{"formula": "ZnPtSrSi2", "sg": "F222", "xc": "r2SCAN", "volume of the conventional unit cell [Å³]": 366.6, "number of formula units Z": 4}
{"formula": "ReMo2Ca2TlO12", "sg": "C2/c", "xc": "r2SCAN", "volume of the conventional unit cell [Å³]": 1039, "number of atoms in the cell": 72, "volume per atom [Å³]": 14.43}
{"formula": "Ti3NbP5", "sg": "P3m1", "xc": "r²SCAN+rVV10", "volume of the conventional unit cell (Z = 8) [Å³]": 1123, "volume per atom [Å³]": 15.60}
{"formula": "rutile osmium dioxide", "xc": "r2SCAN", "volume of the conventional unit cell [Å³]": 63.72, "number of formula units Z": 2}
{"formula": "LaAuSe", "sg": "P63/mmc", "xc": "r²SCAN+rVV10", "volume of the conventional unit cell (12 atoms) [Å³]": 294.5}
{"formula": "MoPt", "sg": "Pmma", "xc": "revPBE", "volume of the conventional unit cell (4 atoms) [Å³]": 62.12}
{"formula": "ZrY2N3", "sg": "P-3m1", "xc": "PBEsol", "volume of the conventional unit cell (6 atoms) [Å³]": 79.72}
{"formula": "Na2PrDyO4", "sg": "I-4m2", "xc": "r2SCAN", "volume of the conventional unit cell (16 atoms) [Å³]": 235.2}
{"formula": "Cs2NaOsO6", "sg": "Fmm2", "xc": "r2SCAN", "volume of the conventional unit cell (40 atoms) [Å³]": 680.0, "volume per atom [Å³]": 17.00}
{"formula": "Al2Cu3Sc", "sg": "P63/mmc", "xc": "r2SCAN", "volume of the conventional unit cell [Å³]": 173.9, "number of atoms in the cell": 12}
{"formula": "AlGeO3", "sg": "P-31m", "xc": "PBEsol", "volume of the conventional unit cell [Å³]": 117.2, "number of atoms in the cell": 10}
{"formula": "BaSrF4", "sg": "R-3m", "xc": "PBEsol", "volume of the conventional unit cell (hexagonal axes) [Å³]": 316.6, "number of formula units Z": 3, "volume per atom [Å³]": 17.59}
{"formula": "ordered Rb0.5K0.5CoBr4", "sg": "P1", "xc": "r²SCAN+U+rVV10", "volume of the conventional unit cell [Å³]": 400.6, "number of atoms in the cell": 12}
{"formula": "VTiO4", "sg": "C2221", "xc": "SevenNet-0 (machine-learned potential)", "volume of the conventional unit cell [Å³]": 279.4, "number of atoms in the cell": 24}
{"formula": "RhTi5Sb2", "sg": "I4/mcm", "xc": "r²SCAN+rVV10", "volume of the conventional unit cell (32 atoms) [Å³]": 566.4}
{"formula": "Cu2BiF7", "sg": "C2/c", "xc": "r2SCAN", "volume of the conventional unit cell [Å³]": 615.2, "number of formula units Z": 4, "volume per atom [Å³]": 15.38}